Computed values

DFT (r2SCAN) predicts that a Cl_O-V_Zn pair in wurtzite ZnO in P63mc, hexagonal has a binding energy (positive if they attract) (Cl_O(+1) + v_Zn(0) → Cl_O–v_Zn(+1)) of 1.24 eV, a binding energy (positive if they attract) (Cl_O(+1) + v_Zn(-1) → Cl_O–v_Zn(0)) of 1.57 eV and a binding energy (positive if they attract) (Cl_O(+1) + v_Zn(-2) → Cl_O–v_Zn(-1)) of 1.87 eV.

hybrid DFT (HSE06) gives a Zn_Al-Zr_Al pair in alpha-Al2O3 in R-3c, rhombohedral (remark: Zn_Al–Zr_Al(-3) has rearranged away from the named sites; some electrons of Zn_Al–Zr_Al(-3) may be the host's own) a binding energy (positive if they attract) (Zn_Al(-1) + Zr_Al(-1) + e⁻ → Zn_Al–Zr_Al(-3)) of -0.06 eV.